Simulation summary

Within DFT-r2SCAN, hexagonal YbNi2H6 in P6/mmm is found to have a unit cell volume (9 atoms) of 67.77 Å³ and a volume per atom of 7.530 Å³.
Within rev-vdW-DF2, InGa3S4 in Cm is found to have a unit cell volume of 368.0 Å³ and a number of formula units Z of 2.
Within PET-MAD-S 1.6+D3(BJ) (machine-learned potential), hexagonal LaHBrI in P6_3mc is found to have a unit cell volume of 220.9 Å³, a number of formula units Z of 2 and a volume per atom of 27.61 Å³.
Within DFT-PBEsol, tetragonal LaAgBiF in P4/nmm is found to have a unit cell volume (8 atoms) of 171.1 Å³.